Calculated properties

Formula	Symmetry	Functional	Bulk modulus [GPa]
Sb4O5F2	P21/c	r2SCAN+rVV10	24
ordered Sn₀.₅Ge₀.₅S₀.₂₅Te₀.₂₅Se₀.₅	No. 6	DFT (LDA)	36
BiScS₂	No. 13	r2SCAN+rVV10	68
ordered Cs₀.₅K₀.₅CdCl₂Br	No. 139	DFT-HSE06	31